First-principles data

SnIr2O7 in Immm, #71 was studied in r2SCAN+rVV10 (remark: the magnetic order is undecided), where its total magnetic moment per formula unit equals 2.0 μB.